{"formula": "O-Ta glass (28.6 at.% Ta, balance O)", "case": "missing O atom, mean value for the sites sampled", "xc": "HSE06", "remark": "this method failed its lab check; a learned potential made the glass", "effective correlation energy U for charge state +1 [eV]": -0.15, "effective correlation energy U for charge state 0 [eV]": 0.51, "effective correlation energy U for charge state -1 [eV]": -0.12}